First-principles data

Task: estimate the r²SCAN with HSE06 band edges result for a lead-on-bismuth substitution in alpha-bismuth oxide (reduced coordinates (0.02, 0.18, 0.36), position 4e).
Answer: 0–0 transition energy for electron capture starting from charge state 0 2.68 eV, Franck–Condon shift for electron capture at charge 0 0.79 eV, average phonon energy for electron capture in charge state 0 48 meV, lower limit of the Huang-Rhys parameter for electron capture at q = 0 16.6, classical barrier for nonradiative electron capture in the 0 charge state 1.12 eV and luminescence band maximum for radiative capture of an electron by the defect with charge 0 1.88 eV

Q: What does r²SCAN with HSE06 band edges give for interstitial Ga in GaVO4 (C2/m)?
A: The zero-phonon energy for hole capture at a centre of charge +2 is 2.12 eV, the E_rel (h⁺ capture at q = +2) is 0.76 eV, the mean energy of the phonons coupled to hole capture by a centre of charge +2 is 80 meV, the lower bound on the electron–phonon coupling strength (Huang–Rhys S) for hole capture at defect charge +2 is 9.4, the classical hole capture barrier (q = +2) is 0.61 eV and the vertical emission energy for radiative hole capture by the +2 state is 1.36 eV.

Task: estimate the r²SCAN with HSE06 band edges result for Y on Ba's site in Ba2Y(CO3)2F3 (Pbcn).
Answer: zero-phonon energy for hole capture at a centre of charge -1 5.05 eV, E_rel (h⁺ capture at q = -1) 1.94 eV, mean energy of the phonons coupled to hole capture by a centre of charge -1 91 meV, lower bound on the electron–phonon coupling strength (Huang–Rhys S) for hole capture at defect charge -1 21.3, classical hole capture barrier (q = -1) 1.24 eV and vertical emission energy for radiative hole capture by the -1 state 3.11 eV

Q: What does r²SCAN with HSE06 band edges give for a native barium interstitial in orthorhombic barium orthosilicate (remark: further charges may be stable)?
A: The zero-phonon energy for hole capture at a centre of charge +1 is 4.89 eV, the E_rel (h⁺ capture at q = +1) is 1.06 eV, the vertical emission energy for radiative hole capture by the +1 state is 3.83 eV and the emission linewidth at 300 K for hole capture by the +1 charge state is 0.60 eV.

Q: What does r²SCAN with HSE06 band edges give for a vanadium-on-scandium substitution in CuScS2 (P3m1)?
A: The 0–0 transition energy for electron capture starting from charge state 0 is 1.02 eV, the Franck–Condon shift for electron capture at charge 0 is 0.19 eV, the average phonon energy for electron capture in charge state 0 is 35 meV, the lower limit of the Huang-Rhys parameter for electron capture at q = 0 is 5.5, the classical barrier for nonradiative electron capture in the 0 charge state is 0.89 eV and the luminescence band maximum for radiative capture of an electron by the defect with charge 0 is 0.83 eV.

Task: estimate the r²SCAN+rVV10 with HSE06 band edges result for Sn on Ba's site in Ba5SnTe6 (C2/m) (site 4g at 0 0.33 0) (remark: further charges may be stable).
Answer: 0–0 transition energy for electron capture starting from charge state +1 1.90 eV, Franck–Condon shift for electron capture at charge +1 0.49 eV, average phonon energy for electron capture in charge state +1 11 meV, lower limit of the Huang-Rhys parameter for electron capture at q = +1 46.3, classical barrier for nonradiative electron capture in the +1 charge state 1.03 eV and luminescence band maximum for radiative capture of an electron by the defect with charge +1 1.42 eV

Q: What does r²SCAN with HSE06 band edges give for a tellurium vacancy in MgGeTeO6 (P-31c) (remark: further charges may be stable)?
A: The zero-phonon energy for hole capture at a centre of charge -1 is 2.73 eV, the E_rel (h⁺ capture at q = -1) is 1.61 eV, the mean energy of the phonons coupled to hole capture by a centre of charge -1 is 28 meV, the lower bound on the electron–phonon coupling strength (Huang–Rhys S) for hole capture at defect charge -1 is 57.0, the classical hole capture barrier (q = -1) is 0.20 eV and the vertical emission energy for radiative hole capture by the -1 state is 1.13 eV.

Task: estimate the r²SCAN with HSE06 band edges result for an yttrium-on-cerium substitution in cerium(IV) silicate (CeSiO4) (I41/amd) (remark: further charges may be stable).
Answer: 0–0 transition energy for electron capture starting from charge state 0 2.68 eV, Franck–Condon shift for electron capture at charge 0 0.72 eV, average phonon energy for electron capture in charge state 0 64 meV, lower limit of the Huang-Rhys parameter for electron capture at q = 0 11.3, classical barrier for nonradiative electron capture in the 0 charge state 1.35 eV and luminescence band maximum for radiative capture of an electron by the defect with charge 0 1.97 eV

Q: What does r²SCAN with HSE06 band edges give for a titanium-on-niobium substitution in Ba4Nb2TeO12 (R3m) (crystallographic site 3a located at 0, 0, 0.29)?
A: The 0–0 transition energy for electron capture starting from charge state 0 is 3.52 eV, the Franck–Condon shift for electron capture at charge 0 is 1.03 eV, the average phonon energy for electron capture in charge state 0 is 50 meV, the lower limit of the Huang-Rhys parameter for electron capture at q = 0 is 20.4, the classical barrier for nonradiative electron capture in the 0 charge state is 1.50 eV and the luminescence band maximum for radiative capture of an electron by the defect with charge 0 is 2.49 eV.

Task: estimate the r²SCAN+rVV10 with HSE06 band edges result for a terbium-on-silver substitution in KAgHfTe2Se (P21/m) (remark: further charges may be stable).
Answer: 0–0 transition energy for electron capture starting from charge state +2 0.33 eV, Franck–Condon shift for electron capture at charge +2 0.20 eV, average phonon energy for electron capture in charge state +2 11 meV, lower limit of the Huang-Rhys parameter for electron capture at q = +2 17.5 and classical barrier for nonradiative electron capture in the +2 charge state 0.02 eV

Q: What does r²SCAN+rVV10 with HSE06 band edges give for Se vacancy in CdZnSe2 (P-4m2) (remark: further charges may be stable)?
A: The zero-phonon energy for hole capture at a centre of charge +1 is 1.11 eV, the E_rel (h⁺ capture at q = +1) is 1.30 eV, the mean energy of the phonons coupled to hole capture by a centre of charge +1 is 9 meV, the lower bound on the electron–phonon coupling strength (Huang–Rhys S) for hole capture at defect charge +1 is 152.1 and the classical hole capture barrier (q = +1) is 0.01 eV.

Q: What does r²SCAN with HSE06 band edges give for Na on Ca's site in CaF2 (Fm-3m) (remark: further charges may be stable)?
A: The 0–0 transition energy for electron capture starting from charge state 0 is 6.84 eV, the Franck–Condon shift for electron capture at charge 0 is 2.95 eV, the average phonon energy for electron capture in charge state 0 is 51 meV, the lower limit of the Huang-Rhys parameter for electron capture at q = 0 is 57.8, the classical barrier for nonradiative electron capture in the 0 charge state is 1.29 eV and the luminescence band maximum for radiative capture of an electron by the defect with charge 0 is 3.89 eV.

Q: What does r²SCAN with HSE06 band edges give for Cl on F's site in orthorhombic BaF2 (Pnma) (site 4c at 0.47 0.25 0.83)?
A: The 0–0 transition energy for electron capture starting from charge state +2 is 7.50 eV, the Franck–Condon shift for electron capture at charge +2 is 4.19 eV, the luminescence band maximum for radiative capture of an electron by the defect with charge +2 is 3.31 eV and the PL FWHM (300 K, electron capture, initial charge +2) is 1.27 eV.

Task: estimate the r²SCAN with HSE06 band edges result for a niobium-on-titanium substitution in MgAl2TiO6 (R3) (remark: further charges may be stable).
Answer: zero-phonon energy for hole capture at a centre of charge 0 4.27 eV

Task: estimate the r²SCAN with HSE06 band edges result for a hydrogen interstitial in ZnGaAlO4 (Imma).
Answer: zero-phonon energy for hole capture at a centre of charge -1 3.82 eV, E_rel (h⁺ capture at q = -1) 1.04 eV, mean energy of the phonons coupled to hole capture by a centre of charge -1 71 meV, lower bound on the electron–phonon coupling strength (Huang–Rhys S) for hole capture at defect charge -1 14.7, classical hole capture barrier (q = -1) 1.85 eV and vertical emission energy for radiative hole capture by the -1 state 2.78 eV

Task: estimate the hybrid DFT (HSE06) result for a phosphorus interstitial in 2H-tungsten diselenide (P63/mmc).
Answer: 0–0 transition energy for electron capture starting from charge state 0 1.10 eV, Franck–Condon shift for electron capture at charge 0 0.07 eV, luminescence band maximum for radiative capture of an electron by the defect with charge 0 1.03 eV and PL FWHM (300 K, electron capture, initial charge 0) 0.15 eV

Q: What does r²SCAN+rVV10 with HSE06 band edges give for a fluorine-on-selenium substitution in PdGeSeS2 (C2/m)?
A: The zero-phonon energy for hole capture at a centre of charge 0 is 1.15 eV, the E_rel (h⁺ capture at q = 0) is 0.18 eV, the mean energy of the phonons coupled to hole capture by a centre of charge 0 is 27 meV, the lower bound on the electron–phonon coupling strength (Huang–Rhys S) for hole capture at defect charge 0 is 6.6, the classical hole capture barrier (q = 0) is 1.30 eV and the vertical emission energy for radiative hole capture by the 0 state is 0.97 eV.

Q: What does r²SCAN with HSE06 band edges give for a chlorine-on-sulfur substitution in tetragonal copper(I) sulfide?
A: The zero-phonon energy for hole capture at a centre of charge 0 is 1.56 eV, the E_rel (h⁺ capture at q = 0) is 0.20 eV, the mean energy of the phonons coupled to hole capture by a centre of charge 0 is 20 meV, the classical hole capture barrier (q = 0) is 2.27 eV, the vertical emission energy for radiative hole capture by the 0 state is 1.36 eV and the emission linewidth at 300 K for hole capture by the 0 charge state is 0.25 eV.

Task: estimate the r²SCAN with HSE06 band edges result for a silicon-on-arsenic substitution in zinc pyroarsenate (Zn2As2O7) (C2/c) (8f site at (0.24, 0.02, 0.54)) (remark: further charges may be stable).
Answer: 0–0 transition energy for electron capture starting from charge state 0 2.83 eV, Franck–Condon shift for electron capture at charge 0 1.28 eV, average phonon energy for electron capture in charge state 0 61 meV, lower limit of the Huang-Rhys parameter for electron capture at q = 0 20.9, classical barrier for nonradiative electron capture in the 0 charge state 0.47 eV and luminescence band maximum for radiative capture of an electron by the defect with charge 0 1.55 eV

Task: estimate the r²SCAN with HSE06 band edges result for a native magnesium interstitial in huntite (CaMg3(CO3)4) (remark: further charges may be stable).
Answer: zero-phonon energy for hole capture at a centre of charge +1 4.34 eV, E_rel (h⁺ capture at q = +1) 2.58 eV, mean energy of the phonons coupled to hole capture by a centre of charge +1 93 meV, lower bound on the electron–phonon coupling strength (Huang–Rhys S) for hole capture at defect charge +1 27.8, classical hole capture barrier (q = +1) 0.30 eV and vertical emission energy for radiative hole capture by the +1 state 1.77 eV

Q: What does r²SCAN with HSE06 band edges give for a native oxygen interstitial in magnesium selenate (MgSeO4) (Pnma)?
A: The zero-phonon energy for hole capture at a centre of charge -2 is 3.42 eV, the E_rel (h⁺ capture at q = -2) is 1.36 eV, the mean energy of the phonons coupled to hole capture by a centre of charge -2 is 45 meV, the lower bound on the electron–phonon coupling strength (Huang–Rhys S) for hole capture at defect charge -2 is 29.9, the classical hole capture barrier (q = -2) is 0.78 eV and the vertical emission energy for radiative hole capture by the -2 state is 2.06 eV.